DFT results

Compound & Space group & Functional & Result \\
\hline
ZnHgCa$_2$S$_4$ & R3m, rhombohedral & r2SCAN meta-GGA & unit cell volume (hexagonal axes) 638.4 Å³; number of atoms in the cell 24; volume per atom 26.60 Å³ \\
ZnNi$_2$La$_2$ & C2/m, monoclinic & optPBE-vdW & unit cell volume (Z = 2) 210.7 Å³ \\